DFT results

Ca2PF [Pmmn, orthorhombic] / r²SCAN / conventional cell volume (Z = 2): 169.6 Å³ / volume per atom: 21.20 Å³
TaHf8 [I4/mmm, tetragonal] / r²SCAN / unit cell volume (Z = 2): 392.6 Å³ / volume per atom: 21.81 Å³
InGaPAs [R3m] / PET-OMat-S (machine-learned potential) / unit cell volume (hexagonal axes): 301.6 Å³ / number of formula units Z: 3
Na3TlLa3YSe8 [R-3m] / r²SCAN / conventional cell volume (hexagonal axes): 1388 Å³ / number of formula units Z: 3
In7GaAs8 [Pmm2] / PET-OMAD-S (machine-learned potential) / cell volume V: 440.9 Å³ / number of formula units Z: 1 / volume per atom: 27.56 Å³
Ge7Si [P3m1, trigonal] / PET-MAD-S 1.6 (machine-learned potential) / unit cell volume: 180.4 Å³ / number of formula units Z: 1
Sc2CsCAs [P4mm, tetragonal] / PBEsol / unit cell volume: 143.8 Å³ / number of atoms in the cell: 5
PbGe2SiSe5 [Cm] / MACE-MPA-0 (machine-learned potential) / cell volume V (18 atoms): 464.7 Å³
Li2SeBr6 [P-31m, trigonal] / r2SCAN+rVV10 / cell volume: 234.4 Å³ / number of atoms in the cell: 9
Ga16Co3Ho4 [P4/mmm, tetragonal] / r²SCAN / unit cell volume (Z = 1): 388.2 Å³
CaMgY4O8 [Amm2] / PBEsol / unit-cell volume: 376.2 Å³ / number of atoms in the cell: 28
MnFe3 [Cmmm] / PBEsol (remark: doubtful) / conventional cell volume (Z = 2): 79.74 Å³
TaSi5C3Ge3 [Cm, monoclinic] / PBEsol / unit cell volume: 359.6 Å³ / number of atoms in the cell: 24 / volume per atom: 14.98 Å³
AlGa2In3N6 [Cm, monoclinic] / GFN1-xTB (tight binding) / volume of the conventional unit cell: 356.3 Å³ / number of atoms in the cell: 24 / volume per atom: 14.85 Å³
CuZn2O3 [Imm2] / SevenNet-l3i5 (machine-learned potential) / volume of the conventional unit cell: 146.7 Å³ / number of atoms in the cell: 12
Ga3RhY3Si2 [P-62m, hexagonal] / r2SCAN+SOC / cell volume: 171.7 Å³ / number of formula units Z: 1 / volume per atom: 19.07 Å³
InSc3O [Pm-3m, cubic] / PBEsol / conventional cell volume (5 atoms): 84.75 Å³
In10Al2Fe9 [C2, monoclinic] / r²SCAN / unit-cell volume: 721.6 Å³ / number of atoms in the cell: 42
tetragonal WSi2 [I4/mmm] / LDA / unit cell volume (Z = 2): 78.84 Å³
AuSrBaGeSi2 [Fmmm, orthorhombic] / r²SCAN / volume of the conventional unit cell: 1224 Å³ / number of atoms in the cell: 48 / volume per atom: 25.51 Å³
Hf2Zr3Ir3 [P63/mcm] / PBEsol / unit cell volume (16 atoms): 299.5 Å³
Cs2AuCuSe2 [C2/m] / r²SCAN / volume of the conventional unit cell (12 atoms): 460.2 Å³
AuNiPt4 [P4/mmm, tetragonal] / r²SCAN (remark: doubtful) / unit-cell volume: 89.57 Å³ / number of formula units Z: 1
Ca3ScTi2O9 [P-3m1] / HSE06 / unit cell volume: 180.9 Å³ / number of formula units Z: 1 / volume per atom: 12.06 Å³